{"formula": "BiPd₆Ba₂Sb", "sg": "C2/m, No. 12", "xc": "r2SCAN+rVV10", "energy above the convex hull [meV/atom]": 55, "cohesive energy [eV/atom]": 4.24, "DOS at E_F [per eV per atom]": 0.43, "γ_bare [mJ/(mol K²)]": 10.1, "ρ_calc [g/cc]": 8.59, "formation energy E_f calculated with spin–orbit coupling (SOC) [eV/atom]": -0.580}
{"formula": "ZnCu₃Zr₂", "sg": "P6₃/mmc, No. 194", "xc": "r2SCAN", "energy above the convex hull [meV/atom]": 55, "cohesive energy [eV/atom]": 4.27, "DOS at E_F [per eV per atom]": 0.81, "γ_bare [mJ/(mol K²)]": 11.40, "ρ_calc [g/cc]": 7.87}
{"formula": "Sn₅AgSr₂", "sg": "I4mm, No. 107", "xc": "r2SCAN", "energy above the convex hull [meV/atom]": 105, "cohesive energy [eV/atom]": 3.20, "DOS at E_F [per eV per atom]": 0.49, "γ_bare [mJ/(mol K²)]": 9.28, "ρ_calc [g/cc]": 6.11, "formation energy E_f calculated with spin–orbit coupling (SOC) [eV/atom]": -0.355}
{"formula": "Fe₂VTi", "sg": "Fm3̄m, No. 225", "xc": "r2SCAN", "energy above the convex hull [meV/atom]": 36, "cohesive energy [eV/atom]": 4.81, "DOS at E_F [per eV per atom]": 0.65, "γ_bare [mJ/(mol K²)]": 6.12, "ρ_calc [g/cc]": 6.65}
{"formula": "GaZn₃Au₄Sr₂", "sg": "P4̄m2, No. 115", "xc": "r2SCAN", "energy above the convex hull [meV/atom]": 4, "cohesive energy [eV/atom]": 3.03, "DOS at E_F [per eV per atom]": 0.40, "γ_bare [mJ/(mol K²)]": 9.3, "ρ_calc [g/cc]": 9.58, "formation energy E_f calculated with spin–orbit coupling (SOC) [eV/atom]": -0.586}
{"formula": "PtSrBaSi", "sg": "R3m, No. 160", "xc": "r2SCAN+rVV10", "energy above the convex hull [meV/atom]": 88, "cohesive energy [eV/atom]": 4.52, "DOS at E_F [per eV per atom]": 0.91, "γ_bare [mJ/(mol K²)]": 8.60, "ρ_calc [g/cc]": 5.46, "formation energy E_f calculated with spin–orbit coupling (SOC) [eV/atom]": -0.731}
{"formula": "Cu₄Y₃Ge₂Si₂", "sg": "Immm, No. 71", "xc": "r2SCAN", "energy above the convex hull [meV/atom]": 27, "cohesive energy [eV/atom]": 4.77, "DOS at E_F [per eV per atom]": 0.20, "γ_bare [mJ/(mol K²)]": 5.3, "ρ_calc [g/cc]": 6.35}
{"formula": "OsZrAs", "sg": "P6̄2m, No. 189", "xc": "r2SCAN", "energy above the convex hull [meV/atom]": 171, "cohesive energy [eV/atom]": 6.28, "DOS at E_F [per eV per atom]": 0.70, "γ_bare [mJ/(mol K²)]": 4.95, "ρ_calc [g/cc]": 11.93, "formation energy E_f calculated with spin–orbit coupling (SOC) [eV/atom]": -0.704}
{"formula": "Ni4Rh3Cu", "sg": "I4/mmm", "xc": "r2SCAN", "energy above the convex hull [meV/atom]": 41, "cohesive energy [eV/atom]": 4.81, "DOS at E_F [per eV per atom]": 0.80, "γ_bare [mJ/(mol K²)]": 15.12, "ρ_calc [g/cc]": 10.4}
{"formula": "Ga₆Pd₄Sr", "sg": "P6̄m2, No. 187", "xc": "r2SCAN", "energy above the convex hull [meV/atom]": 49, "cohesive energy [eV/atom]": 3.81, "DOS at E_F [per eV per atom]": 0.30, "γ_bare [mJ/(mol K²)]": 7.7, "ρ_calc [g/cc]": 8.10}
{"formula": "PdBa₃P₄", "sg": "Immm, No. 71", "xc": "r2SCAN+rVV10", "energy above the convex hull [meV/atom]": 72, "cohesive energy [eV/atom]": 4.23, "DOS at E_F [per eV per atom]": 0.24, "γ_bare [mJ/(mol K²)]": 4.56, "ρ_calc [g/cc]": 4.89}
{"formula": "Al₂₀V₂U", "sg": "Fd3̄m, No. 227", "xc": "r2SCAN", "energy above the convex hull [meV/atom]": 0.0, "cohesive energy [eV/atom]": 3.98, "DOS at E_F [per eV per atom]": 0.39, "γ_bare [mJ/(mol K²)]": 21.2, "ρ_calc [g/cc]": 3.94, "formation energy E_f calculated with spin–orbit coupling (SOC) [eV/atom]": -0.213}
{"formula": "Ni2Rh2GeSi", "sg": "Pmc21", "xc": "r2SCAN", "energy above the convex hull [meV/atom]": 2, "cohesive energy [eV/atom]": 5.36, "DOS at E_F [per eV per atom]": 0.65, "γ_bare [mJ/(mol K²)]": 9.18, "ρ_calc [g/cc]": 9.49}
{"formula": "CaCo3Rh3As4", "sg": "P-6m2", "xc": "r2SCAN", "energy above the convex hull [meV/atom]": 41, "cohesive energy [eV/atom]": 4.52, "DOS at E_F [per eV per atom]": 0.41, "γ_bare [mJ/(mol K²)]": 10.7, "ρ_calc [g/cc]": 8.55}
{"formula": "ScMgZrCu", "sg": "P4mm", "xc": "r2SCAN", "energy above the convex hull [meV/atom]": 90, "cohesive energy [eV/atom]": 3.89, "DOS at E_F [per eV per atom]": 0.95, "γ_bare [mJ/(mol K²)]": 8.96, "ρ_calc [g/cc]": 4.71}
{"formula": "Cu₂Y₃", "sg": "P4/mbm, No. 127", "xc": "r2SCAN", "energy above the convex hull [meV/atom]": 43, "cohesive energy [eV/atom]": 4.18, "DOS at E_F [per eV per atom]": 0.96, "γ_bare [mJ/(mol K²)]": 11.25, "ρ_calc [g/cc]": 5.55}
{"formula": "Sn₂Ag₂Sr", "sg": "C2/m, No. 12", "xc": "r2SCAN", "energy above the convex hull [meV/atom]": 0.0, "cohesive energy [eV/atom]": 3.19, "DOS at E_F [per eV per atom]": 0.32, "γ_bare [mJ/(mol K²)]": 3.75, "ρ_calc [g/cc]": 7.00, "formation energy E_f calculated with spin–orbit coupling (SOC) [eV/atom]": -0.381}
{"formula": "V₃TaTe₈", "sg": "R3̄m, No. 166", "xc": "r2SCAN+rVV10", "energy above the convex hull [meV/atom]": 65, "cohesive energy [eV/atom]": 4.05, "DOS at E_F [per eV per atom]": 0.51, "γ_bare [mJ/(mol K²)]": 14.5, "ρ_calc [g/cc]": 6.89, "formation energy E_f calculated with spin–orbit coupling (SOC) [eV/atom]": -0.452}
{"formula": "Fe₂MgSc₃", "sg": "P4/mmm, No. 123", "xc": "r2SCAN", "energy above the convex hull [meV/atom]": 102, "cohesive energy [eV/atom]": 3.85, "DOS at E_F [per eV per atom]": 0.57, "γ_bare [mJ/(mol K²)]": 8.10, "ρ_calc [g/cc]": 3.89}
{"formula": "CrTi₈Sb₂", "sg": "Immm, No. 71", "xc": "r2SCAN", "energy above the convex hull [meV/atom]": 85, "cohesive energy [eV/atom]": 4.42, "DOS at E_F [per eV per atom]": 0.66, "γ_bare [mJ/(mol K²)]": 17.1, "ρ_calc [g/cc]": 5.90, "formation energy E_f calculated with spin–orbit coupling (SOC) [eV/atom]": -0.236}
{"formula": "Ir₃Co", "sg": "C2/m, No. 12", "xc": "r2SCAN", "energy above the convex hull [meV/atom]": 4, "cohesive energy [eV/atom]": 6.52, "DOS at E_F [per eV per atom]": 0.80, "γ_bare [mJ/(mol K²)]": 7.56, "ρ_calc [g/cc]": 19.51, "formation energy E_f calculated with spin–orbit coupling (SOC) [eV/atom]": -0.003}
{"formula": "Ba2Rh4BiSb3", "sg": "P-4m2", "xc": "r2SCAN", "energy above the convex hull [meV/atom]": 40, "cohesive energy [eV/atom]": 4.29, "DOS at E_F [per eV per atom]": 0.68, "γ_bare [mJ/(mol K²)]": 16.0, "ρ_calc [g/cc]": 8.85, "formation energy E_f calculated with spin–orbit coupling (SOC) [eV/atom]": -0.698}
{"formula": "Au₈Ag₂Ni", "sg": "C2/m, No. 12", "xc": "r2SCAN", "energy above the convex hull [meV/atom]": 47, "cohesive energy [eV/atom]": 3.43, "DOS at E_F [per eV per atom]": 0.37, "γ_bare [mJ/(mol K²)]": 9.7, "ρ_calc [g/cc]": 16.57, "formation energy E_f calculated with spin–orbit coupling (SOC) [eV/atom]": -0.001}
{"formula": "ZrIrAs", "sg": "Imm2", "xc": "r2SCAN", "energy above the convex hull [meV/atom]": 68, "cohesive energy [eV/atom]": 6.22, "DOS at E_F [per eV per atom]": 0.33, "γ_bare [mJ/(mol K²)]": 2.34, "ρ_calc [g/cc]": 11.42, "formation energy E_f calculated with spin–orbit coupling (SOC) [eV/atom]": -0.989}
{"formula": "Cd₄Pd₁₃Pr₆", "sg": "Im3̄m, No. 229", "xc": "r2SCAN", "energy above the convex hull [meV/atom]": 0.0, "DOS at E_F [per eV per atom]": 0.30, "γ_bare [mJ/(mol K²)]": 16.3, "ρ_calc [g/cc]": 9.35}
{"formula": "Ir₅Rh₆Fe", "sg": "Immm, No. 71", "xc": "r2SCAN", "energy above the convex hull [meV/atom]": 20, "cohesive energy [eV/atom]": 6.12, "DOS at E_F [per eV per atom]": 0.99, "γ_bare [mJ/(mol K²)]": 28.1, "ρ_calc [g/cc]": 16.37, "formation energy E_f calculated with spin–orbit coupling (SOC) [eV/atom]": -0.054}
{"formula": "Bi2CuIrO6", "sg": "P21/c", "xc": "r2SCAN", "energy above the convex hull [meV/atom]": 103, "cohesive energy [eV/atom]": 4.26, "DOS at E_F [per eV per atom]": 0.26, "γ_bare [mJ/(mol K²)]": 6.1, "ρ_calc [g/cc]": 10.16, "formation energy E_f calculated with spin–orbit coupling (SOC) [eV/atom]": -0.917}
{"formula": "IrNi₂Sb", "sg": "P4/mmm, No. 123", "xc": "r2SCAN", "energy above the convex hull [meV/atom]": 112, "cohesive energy [eV/atom]": 4.80, "DOS at E_F [per eV per atom]": 0.49, "γ_bare [mJ/(mol K²)]": 4.60, "ρ_calc [g/cc]": 13.13, "formation energy E_f calculated with spin–orbit coupling (SOC) [eV/atom]": -0.047}
{"formula": "Co₉Zr₂Y", "sg": "R3̄m, No. 166", "xc": "r2SCAN", "energy above the convex hull [meV/atom]": 35, "cohesive energy [eV/atom]": 4.99, "DOS at E_F [per eV per atom]": 1.07, "γ_bare [mJ/(mol K²)]": 30.4, "ρ_calc [g/cc]": 8.07}
{"formula": "Zn₁₁Mn₂", "sg": "I4̄3m, No. 217", "xc": "r2SCAN", "energy above the convex hull [meV/atom]": 5, "cohesive energy [eV/atom]": 1.80, "DOS at E_F [per eV per atom]": 0.22, "γ_bare [mJ/(mol K²)]": 6.9, "ρ_calc [g/cc]": 7.44}
{"formula": "AlPd₂Ca₂", "sg": "C2/c, No. 15", "xc": "r2SCAN", "energy above the convex hull [meV/atom]": 0.0, "cohesive energy [eV/atom]": 3.98, "DOS at E_F [per eV per atom]": 0.29, "γ_bare [mJ/(mol K²)]": 3.40, "ρ_calc [g/cc]": 4.91}
{"formula": "NiPtIrO6", "sg": "P-31c", "xc": "r2SCAN", "energy above the convex hull [meV/atom]": 121, "cohesive energy [eV/atom]": 4.56, "DOS at E_F [per eV per atom]": 0.19, "γ_bare [mJ/(mol K²)]": 4.14, "ρ_calc [g/cc]": 9.43, "formation energy E_f calculated with spin–orbit coupling (SOC) [eV/atom]": -0.752}